Simulation summary

SnMgN<sub>2</sub> [No. 31]
functional: r2SCANh
volume of the unit cell: 111.5 Å³
number of formula units Z: 2
volume per atom: 13.94 Å³